Calculated properties

CuAu-ordered Ga2AsP, temperature: 600 K | r2SCAN meta-GGA | lattice thermal conductivity (κl) along [100]: 21 W m-1 K-1 | b-direction phonon thermal conductivity kph: 21 W m-1 K-1 | lattice part of the thermal conductivity along c: 18 W m-1 K-1
Cd1 Cu2 Ge1 Se2 Te2 in No. 42, temperature: 300 K | r2SCAN+rVV10 | lattice thermal conductivity (κl) along [100]: 4.1 W m-1 K-1 | b-direction phonon thermal conductivity kph: 3.9 W m-1 K-1 | lattice part of the thermal conductivity along c: 3.1 W m-1 K-1